{"compound": "Y2Fe3NiGe2Si2", "space_group": "C2", "method": "r2SCAN", "net magnetic moment [μB/formula unit]": 7.51}
{"compound": "BaBe13", "space_group": "P-6", "method": "r2SCAN", "net magnetic moment [μB/formula unit]": 0.00}
{"compound": "calcium difluoride", "space_group": "P63/mmc", "method": "PBE", "net magnetic moment [μB/formula unit]": 0.00}
{"compound": "Lu17Al6TaO36", "space_group": "P1", "method": "r2SCAN", "remark": "the magnetic order is undecided", "net magnetic moment [μB/formula unit]": 2.00}
{"compound": "CsCr5Te3Se5", "space_group": "Cm", "method": "r2SCAN", "net magnetic moment [μB/formula unit]": 15.00}
{"compound": "Co2Si", "space_group": "P-62m", "method": "PBEsol+SOC", "net magnetic moment [μB/formula unit]": 1.60}
{"compound": "IrSbSe", "space_group": "Pca21", "method": "r2SCAN", "net magnetic moment [μB/formula unit]": 0.00}
{"compound": "KMnS2", "space_group": "C2/c", "method": "r2SCAN", "net magnetic moment [μB/formula unit]": 0.00}
{"compound": "MnTaTe", "space_group": "F-43m", "method": "r2SCAN", "net magnetic moment [μB/formula unit]": 0.00}
{"compound": "Na4HgSb2", "space_group": "R-3m", "method": "r2SCAN+rVV10", "net magnetic moment [μB/formula unit]": 0.00}
{"compound": "barium diazenide", "space_group": "P42/mnm", "method": "r2SCAN+D3", "net magnetic moment [μB/formula unit]": 0.8}
{"compound": "YMgCd2", "space_group": "Fm-3m", "method": "r2SCAN", "net magnetic moment [μB/formula unit]": 0.00}
{"compound": "Li2NiSi", "space_group": "F-43m", "method": "r2SCAN", "net magnetic moment [μB/formula unit]": 0.00}
{"compound": "EuRu4Ni5Si4", "space_group": "I4/mcm", "method": "PBE+U", "remark": "another spin order may be lower", "net magnetic moment [μB/formula unit]": 6.83}
{"compound": "Mg2VAs2O9", "space_group": "I4cm", "method": "r2SCAN", "remark": "another spin order may be lower", "net magnetic moment [μB/formula unit]": 0.99}
{"compound": "NiPt", "space_group": "R-3m", "method": "PBE", "net magnetic moment [μB/formula unit]": 1.03}
{"compound": "Mg3Ga8Al2Sn3P16", "space_group": "P23", "method": "r2SCAN", "net magnetic moment [μB/formula unit]": 0.00}
{"compound": "VBSbO", "space_group": "P4/nmm", "method": "HSE06", "remark": "another spin order may be lower", "net magnetic moment [μB/formula unit]": 2.81}
{"compound": "Ag3CuTeSe", "space_group": "I213", "method": "HSE06+D3", "net magnetic moment [μB/formula unit]": 0.00}
{"compound": "KNaBe2H6", "space_group": "I4/mmm", "method": "r2SCAN", "net magnetic moment [μB/formula unit]": 0.00}
{"compound": "Y3Ni13Ru2", "space_group": "Cmmm", "method": "r2SCAN", "net magnetic moment [μB/formula unit]": 7.50}
{"compound": "CuAlSiSe4", "space_group": "I-4", "method": "r2SCAN", "net magnetic moment [μB/formula unit]": 0.00}
{"compound": "LiZr3SbTe3", "space_group": "P21/m", "method": "r2SCAN+rVV10", "net magnetic moment [μB/formula unit]": 0.00}
{"compound": "lithia", "space_group": "P2/m", "method": "r2SCANh", "net magnetic moment [μB/formula unit]": 0.00}